Computed values

* Mg$_3$N$_4$W (space group Pmn2$_1$): r²SCAN cell volume 205.4 Å³, number of formula units Z 2, volume per atom 12.84 Å³
* NW$_2$ (space group P6$_3$/mmc): HSE cell volume 71.88 Å³, number of atoms in the cell 6
* alpha-LaS2 (space group P21/c): r²SCAN cell volume (12 atoms) 280.4 Å³
* Li4FeN2 (space group Immm): GGA-PBEsol (remark: doubtful: this method may have relaxed the cell to another structure than the given one) cell volume (14 atoms) 165.3 Å³